Within r2SCAN meta-GGA, Pt2FeGa (space group I4/mmm, tetragonal) is found to have a calculated E_g of 0.0 eV. Within LAK, Hf2Zr2Al3 (space group P6/mmm, hexagonal) is found to have a calculated E_g of 0.0 eV. K2CrP2S7 (space group C2/m) was studied in HSE06 hybrid DFT, where its calculated E_g equals 2.5 eV. Y4HfZr3O14 (space group R-3m, rhombohedral) (-1.5% biaxial strain in the (0001) plane) was studied in vdW-DF-cx, where its calculated E_g equals 2.8 eV. In experiments on unstrained NbS2 (2H, P63/mmc), the band gap is 0 eV (a metal, no gap). Within HSE12s, NbS2 (space group R-3m) (+1.2% biaxial strain in the (0001) plane) is found to have a calculated E_g of 0.0 eV. In experiments on Na3Sb (hexagonal, P63/mmc), the band gap is 1.1 eV (n-type photocathode). Within HSE06 hybrid DFT, cubic Na3Sb (space group Fm-3m, cubic) is found to have a calculated E_g of 1.1 eV. Ti2CuGe (space group P4/mmm, tetragonal) (on the lattice of Ti2CuSn) was studied in HSE06 hybrid DFT, where its calculated E_g equals 0.0 eV. Within HSE06 hybrid DFT, C4H18Cl4CoN8O4 (space group P21/c, monoclinic) is found to have a calculated E_g of 4.8 eV. Within PBEsol+SOC, VMnIrNi (space group Pmmm) (-2% uniaxial strain along [100]) (remark: doubtful) is found to have a calculated E_g of 0.0 eV. Sc7SiS5 (space group Cmcm, orthorhombic) was studied in HSE06 hybrid DFT, where its calculated E_g equals 0.0 eV. Within r2SCAN meta-GGA, LaMg5Rh6 (space group Cmmm, orthorhombic) is found to have a calculated E_g of 0.0 eV. Within r2SCAN meta-GGA, Ti5Mn3Co2 (space group R-3m, rhombohedral) is found to have a calculated E_g of 0.0 eV. LaY3Hf4O14 (space group R-3m, rhombohedral) (-1.5% biaxial strain in the (0001) plane, other dimensions held) was studied in TPSSh, where its calculated E_g equals 4.6 eV. Within r2SCAN+rVV10, Cs2InRhTe2Se2 (space group P-3m1) is found to have a calculated E_g of 0.9 eV. K2Mg2AsSb (space group P4mm, tetragonal) was studied in B1WC, where its calculated E_g equals 1.8 eV. Within r2SCANh, La2Ga4O9 (space group Pnma, orthorhombic) is found to have a calculated E_g of 4.4 eV.